Calculated properties

Compound  Symmetry  Method  Result
monoclinic CoSe5  P2/m  r2SCAN  energy above hull 100 meV/atom; cohesive energy 2.96 eV/atom; states at Fermi level 0.51 per eV per atom; unenhanced Sommerfeld coefficient 7.20 mJ/(mol K²); density 5.94 g/cm³
monoclinic CuNi3  C2/m  r2SCAN  energy above hull 38 meV/atom; cohesive energy 4.43 eV/atom; states at Fermi level 0.89 per eV per atom; unenhanced Sommerfeld coefficient 8.36 mJ/(mol K²); density 9.28 g/cm³
orthorhombic In2AuYb  Cmcm  r2SCAN  energy above hull 0.0 meV/atom; cohesive energy 3.20 eV/atom; states at Fermi level 0.51 per eV per atom; unenhanced Sommerfeld coefficient 4.80 mJ/(mol K²); density 10.74 g/cm³; formation energy with spin-orbit coupling -0.649 eV/atom
orthorhombic PtPdMnSc  Pmmm  r2SCAN  energy above hull 37 meV/atom; cohesive energy 5.15 eV/atom; states at Fermi level 0.47 per eV per atom; unenhanced Sommerfeld coefficient 4.40 mJ/(mol K²); density 10.36 g/cm³; formation energy with spin-orbit coupling -0.881 eV/atom
tetragonal Sn4Pd15Zr  P4/mmm  r2SCAN  energy above hull 0.0 meV/atom; cohesive energy 4.59 eV/atom; states at Fermi level 0.20 per eV per atom; unenhanced Sommerfeld coefficient 9.2 mJ/(mol K²); density 11.21 g/cm³; formation energy with spin-orbit coupling -0.570 eV/atom
tetragonal IrNiLaGe2  I-4m2  r2SCAN  energy above hull 83 meV/atom; cohesive energy 5.43 eV/atom; states at Fermi level 0.41 per eV per atom; unenhanced Sommerfeld coefficient 4.80 mJ/(mol K²); density 9.76 g/cm³; formation energy with spin-orbit coupling -0.735 eV/atom
Mg4Pt4Si3  C2/c  r2SCAN  energy above hull 0.0 meV/atom; cohesive energy 4.80 eV/atom; states at Fermi level 0.18 per eV per atom; unenhanced Sommerfeld coefficient 4.7 mJ/(mol K²); density 8.64 g/cm³; formation energy with spin-orbit coupling -0.826 eV/atom
monoclinic In2ZnBa8  C2/m  r2SCAN  energy above hull 13 meV/atom; cohesive energy 2.33 eV/atom; states at Fermi level 0.60 per eV per atom; unenhanced Sommerfeld coefficient 15.5 mJ/(mol K²); density 4.57 g/cm³
tetragonal Pd4Ca2P3  I-4m2  r2SCAN  energy above hull 0.0 meV/atom; cohesive energy 4.39 eV/atom; states at Fermi level 0.34 per eV per atom; unenhanced Sommerfeld coefficient 7.20 mJ/(mol K²); density 6.17 g/cm³
Ba4InGa3  Pmm2  r2SCAN  energy above hull 55 meV/atom; cohesive energy 2.84 eV/atom; states at Fermi level 0.82 per eV per atom; unenhanced Sommerfeld coefficient 15.52 mJ/(mol K²); density 4.90 g/cm³
orthorhombic PtV2N  Cmcm  r2SCAN  energy above hull 74 meV/atom; cohesive energy 5.90 eV/atom; states at Fermi level 0.68 per eV per atom; unenhanced Sommerfeld coefficient 6.44 mJ/(mol K²); density 11.2 g/cm³; formation energy with spin-orbit coupling -0.942 eV/atom
Sr2ZrPt4Ga3  P-4m2  r2SCAN  energy above hull 46 meV/atom; cohesive energy 4.99 eV/atom; states at Fermi level 0.67 per eV per atom; unenhanced Sommerfeld coefficient 15.8 mJ/(mol K²); density 10.2 g/cm³; formation energy with spin-orbit coupling -0.923 eV/atom
cubic IrNiV6  Pm-3  r2SCAN  energy above hull 11 meV/atom; cohesive energy 5.33 eV/atom; states at Fermi level 0.94 per eV per atom; unenhanced Sommerfeld coefficient 17.68 mJ/(mol K²); density 8.90 g/cm³; formation energy with spin-orbit coupling -0.360 eV/atom
monoclinic VSe4At  C2/c  r2SCAN+rVV10  energy above hull 16 meV/atom; states at Fermi level 0.18 per eV per atom; unenhanced Sommerfeld coefficient 2.58 mJ/(mol K²); density 5.66 g/cm³; formation energy with spin-orbit coupling -0.415 eV/atom
tetragonal Pd6NiV  P4/mmm  r2SCAN  energy above hull 29 meV/atom; cohesive energy 4.39 eV/atom; states at Fermi level 0.91 per eV per atom; unenhanced Sommerfeld coefficient 17.12 mJ/(mol K²); density 10.85 g/cm³
monoclinic GaPt8Si2  C2/m  r2SCAN  energy above hull 77 meV/atom; cohesive energy 5.77 eV/atom; states at Fermi level 0.37 per eV per atom; unenhanced Sommerfeld coefficient 9.6 mJ/(mol K²); density 15.73 g/cm³; formation energy with spin-orbit coupling -0.495 eV/atom
tetragonal In4Ca5Ge  P4/mmm  r2SCAN  energy above hull 61 meV/atom; cohesive energy 2.96 eV/atom; states at Fermi level 0.42 per eV per atom; unenhanced Sommerfeld coefficient 10.0 mJ/(mol K²); density 4.45 g/cm³
tetragonal Nb2Se8Br  I422  r2SCAN+rVV10  energy above hull 0.0 meV/atom; cohesive energy 3.99 eV/atom; states at Fermi level 0.10 per eV per atom; unenhanced Sommerfeld coefficient 2.4 mJ/(mol K²); density 5.28 g/cm³
orthorhombic In9Rh4Zr11  Cmmm  r2SCAN  energy above hull 28 meV/atom; cohesive energy 5.02 eV/atom; states at Fermi level 0.47 per eV per atom; unenhanced Sommerfeld coefficient 26.6 mJ/(mol K²); density 8.16 g/cm³
WMo3Te2Se2S4  P3m1  r2SCAN+rVV10  energy above hull 58 meV/atom; cohesive energy 4.78 eV/atom; states at Fermi level 0.06 per eV per atom; unenhanced Sommerfeld coefficient 1.8 mJ/(mol K²); density 6.87 g/cm³; formation energy with spin-orbit coupling -0.675 eV/atom
monoclinic In5AgSc6  P2/m  r2SCAN  energy above hull 25 meV/atom; cohesive energy 3.74 eV/atom; states at Fermi level 0.63 per eV per atom; unenhanced Sommerfeld coefficient 17.6 mJ/(mol K²); density 5.99 g/cm³
orthorhombic BiAg5  Cmmm  r2SCAN  energy above hull 73 meV/atom; cohesive energy 2.70 eV/atom; states at Fermi level 0.26 per eV per atom; unenhanced Sommerfeld coefficient 3.66 mJ/(mol K²); density 10.68 g/cm³; formation energy with spin-orbit coupling 0.091 eV/atom
orthorhombic W5V6Ge  Immm  r2SCAN  energy above hull 72 meV/atom; cohesive energy 6.10 eV/atom; states at Fermi level 0.64 per eV per atom; unenhanced Sommerfeld coefficient 18.1 mJ/(mol K²); density 12.52 g/cm³; formation energy with spin-orbit coupling -0.110 eV/atom
orthorhombic Rh2SiAs  Pmn21  r2SCAN  energy above hull 40 meV/atom; cohesive energy 5.31 eV/atom; states at Fermi level 0.15 per eV per atom; unenhanced Sommerfeld coefficient 1.44 mJ/(mol K²); density 8.72 g/cm³